Simulation summary

MoFeSe₄Cl [P4/nmm] by rVV10 → net moment 0.00 μB per formula unit
GeNb₄Te₈ [Imm2] by DFT (r2SCAN) → net moment 0.21 μB per formula unit